First-principles data

chalcopyrite BeGeP₂ by the study of doping limits (r²SCAN, against HSE06's band edges) -> n-type Fermi-level pinning position below the conduction band edge -0.20 eV, p-type Fermi level limit above E_v -0.16 eV, lower of the n-type and p-type doping limits -0.20 eV
Cd3BeS4 (I-42m) by the study of doping limits (r²SCAN, against HSE06's band edges) -> n-type Fermi-level pinning position below the conduction band edge -0.33 eV, p-type Fermi level limit above E_v 0.08 eV, lower of the n-type and p-type doping limits -0.33 eV
In₃Rh₆SbS₄ (No. 10) by the study of doping limits (r²SCAN, against HSE06's band edges) -> n-type Fermi-level pinning position below the conduction band edge 0.34 eV